DFT results

Task: estimate the r2SCAN+rVV10 result for Zr2Ba3S7 (Cmcm).
Answer: unit cell volume 1276 Å³ and number of formula units Z 4

Q: What does DFT (PBEsol) give for In8Co (P-62m)?
A: The cell volume (9 atoms) is 205.0 Å³ and the volume per atom is 22.78 Å³.

Q: What does r2SCAN meta-GGA give for Tl3La3SeS2Te3 (Cm)?
A: The conventional cell volume (24 atoms) is 823.8 Å³.

Q: What does DFT (PBEsol) give for Pb3Si4C5Ge2 (Cm)?
A: The unit cell volume (28 atoms) is 467.5 Å³ and the volume per atom is 16.70 Å³.